First-principles data

According to optB88-vdW, Hg4CdSe3Te2 (No. 44) (+1.6% (001) biaxial strain) has an energy relative to the unstrained cell of 1.343 meV/atom and a mean in-plane stress, positive in tension of 0.439 GPa.
According to r2SCAN+rVV10 with HSE06 band edges, P-3m1 SnS2(0001) on Pnma PbCl2(100) has a valence offset (film less substrate) of 1.05 eV and a conduction offset (film less substrate) of -0.928 eV.
According to r2SCAN+rVV10, CdI2-type MgI2 has a calculated least direct gap of 4.46 eV and a calculated band gap with spin-orbit coupling of 3.75 eV.
At the r2SCAN+rVV10 level, ZrNaCsCl6 (No. 163) shows an energy above hull of 49 meV/atom, a cohesive energy of 3.99 eV/atom and a density of 2.50 g/cm³.